Computed values

Crystal  Symmetry  Method  Result
Ni₅AsSe₂  I4/mmm  r2SCAN+rVV10  4p orbital population per Se atom (occupied states) 4.4; occupied Se 4p band center relative to the Fermi level -4.30 eV
Zr₃CSb  Cmcm  r²SCAN  5p orbital population per Sb atom (occupied states) 3.6; occupied Sb 5p band center relative to the Fermi level -3.64 eV
K₆Au₂HgO  C2/m  r²SCAN  2p orbital population per O atom (occupied states) 5.4; occupied O 2p band center relative to the Fermi level -1.78 eV
Ni₂Zn₃Ge  Fd3̄m  r²SCAN  4p orbital population per Ge atom (occupied states) 3.5; occupied Ge 4p band center relative to the Fermi level -4.74 eV
Au₄SnSb  C2/m  r²SCAN  5s orbital population per Sb atom (occupied states) 1.9; occupied Sb 5s band center relative to the Fermi level -9.43 eV; 5p orbital population per Sb atom (occupied states) 3.3; occupied Sb 5p band center relative to the Fermi level -4.17 eV
PuFeC₂  P4/nmm  r²SCAN  6d orbital population per Pu atom (occupied states) 2.3; occupied Pu 6d band center relative to the Fermi level -4.03 eV; 5f orbital population per Pu atom (occupied states) 5.1; occupied Pu 5f band center relative to the Fermi level -1.31 eV; 3d orbital population per Fe atom (occupied states) 6.6; occupied Fe 3d band center relative to the Fermi level -2.82 eV
Sc₃MgZr₂  P4/mmm  r²SCAN  3d orbital population per Sc atom (occupied states) 1.8; occupied Sc 3d band center relative to the Fermi level -1.03 eV; 4d orbital population per Zr atom (occupied states) 3.3; occupied Zr 4d band center relative to the Fermi level -1.12 eV
Na₂BeH₄  Pnma  r²SCAN  1s orbital population per H atom (occupied states) 1.2; normalized first moment of the occupied H 1s projected density of states about the VBM -1.58 eV
La₃Sn  Pm3̄m  r²SCAN  5d orbital population per La atom (occupied states) 2.3; occupied La 5d band center relative to the Fermi level -1.24 eV; 4f orbital population per La atom (occupied states) 0.1; occupied La 4f band center relative to the Fermi level -0.90 eV; 5s orbital population per Sn atom (occupied states) 1.3; occupied Sn 5s band center relative to the Fermi level -7.09 eV
Sc₂PdZn  P4/mmm  r²SCAN  3d orbital population per Sc atom (occupied states) 1.9; occupied Sc 3d band center relative to the Fermi level -1.90 eV; 4d orbital population per Pd atom (occupied states) 9.3; occupied Pd 4d band center relative to the Fermi level -3.59 eV; 3d orbital population per Zn atom (occupied states) 9.9; occupied Zn 3d band center relative to the Fermi level -7.31 eV
La₂Ru₂Al₃  C2/m  r²SCAN  3p orbital population per Al atom (occupied states) 2.0; occupied Al 3p band center relative to the Fermi level -2.82 eV
SnS₂O₆F₂  P2₁/c  r2SCAN+rVV10  2p orbital population per O atom (occupied states) 4.8; normalized first moment of the occupied O 2p projected density of states about the VBM -3.72 eV; 2p orbital population per F atom (occupied states) 5.4; normalized first moment of the occupied F 2p projected density of states about the VBM -5.69 eV
CrTiV₂O₁₀  P4̄m2  r2SCAN+rVV10  3d orbital population per Cr atom (occupied states) 3.9; normalized first moment of the occupied Cr 3d projected density of states about the VBM -4.56 eV; 3d orbital population per Ti atom (occupied states) 2.0; normalized first moment of the occupied Ti 3d projected density of states about the VBM -2.66 eV; 3d orbital population per V atom (occupied states) 2.9; normalized first moment of the occupied V 3d projected density of states about the VBM -3.60 eV
C₁₇H₁₇BrN₂  P1̄  r2SCAN+rVV10  2p orbital population per C atom (occupied states) 2.8; normalized first moment of the occupied C 2p projected density of states about the VBM -5.08 eV; 1s orbital population per H atom (occupied states) 0.7; normalized first moment of the occupied H 1s projected density of states about the VBM -5.63 eV; 2p orbital population per N atom (occupied states) 3.4; normalized first moment of the occupied N 2p projected density of states about the VBM -4.13 eV
K₄Pu₃HfS₈  R3̄m  r2SCAN+rVV10  3p orbital population per S atom (occupied states) 4.8; occupied S 3p band center relative to the Fermi level -3.94 eV
Ca4NS  P2/m  r2SCAN+rVV10  2p orbital population per N atom (occupied states) 4.9; occupied N 2p band center relative to the Fermi level -2.59 eV; 3p orbital population per S atom (occupied states) 5.4; occupied S 3p band center relative to the Fermi level -4.49 eV
Sc₄RhIn₁₂  Im3̄m  r²SCAN  3d orbital population per Sc atom (occupied states) 1.9; occupied Sc 3d band center relative to the Fermi level -1.63 eV; 4d orbital population per Rh atom (occupied states) 8.5; occupied Rh 4d band center relative to the Fermi level -2.60 eV; 5s orbital population per In atom (occupied states) 1.1; occupied In 5s band center relative to the Fermi level -5.74 eV
MgGaSn  P1̄  r²SCAN  5p orbital population per Sn atom (occupied states) 2.8; occupied Sn 5p band center relative to the Fermi level -3.10 eV
Np₃CmO₈  P1̄  r2SCAN+U  number of electrons in occupied 5f states per curium atom 7.1; mean energy of filled Cm 5f states referenced to the top of the valence band -1.36 eV; 2p orbital population per O atom (occupied states) 4.7; normalized first moment of the occupied O 2p projected density of states about the VBM -3.50 eV
C₁₉H₁₄NOPS  P1̄  r2SCAN+rVV10  2p orbital population per O atom (occupied states) 5.0; normalized first moment of the occupied O 2p projected density of states about the VBM -2.14 eV; 2p orbital population per N atom (occupied states) 3.5; normalized first moment of the occupied N 2p projected density of states about the VBM -3.48 eV; 3p orbital population per S atom (occupied states) 3.8; normalized first moment of the occupied S 3p projected density of states about the VBM -3.21 eV
ScRh₂Ga  Fm3̄m  r²SCAN  4p orbital population per Ga atom (occupied states) 2.3; occupied Ga 4p band center relative to the Fermi level -3.77 eV
BaGa2TiO6  C2/c  r²SCAN  3d orbital population per Ti atom (occupied states) 2.1; normalized first moment of the occupied Ti 3d projected density of states about the VBM -2.73 eV; 2p orbital population per O atom (occupied states) 5.0; normalized first moment of the occupied O 2p projected density of states about the VBM -1.87 eV
CaCr₂Al₂₀  Fd3̄m  r²SCAN  3d orbital population per Cr atom (occupied states) 5.6; occupied Cr 3d band center relative to the Fermi level -2.21 eV; 3p orbital population per Al atom (occupied states) 2.1; occupied Al 3p band center relative to the Fermi level -4.32 eV
CsYO2  P63/mmc  r²SCAN  5p orbital population per Cs atom (occupied states) 5.9; normalized first moment of the occupied Cs 5p projected density of states about the VBM -7.89 eV; 4d orbital population per Y atom (occupied states) 1.2; normalized first moment of the occupied Y 4d projected density of states about the VBM -1.61 eV; 2p orbital population per O atom (occupied states) 5.1; normalized first moment of the occupied O 2p projected density of states about the VBM -1.12 eV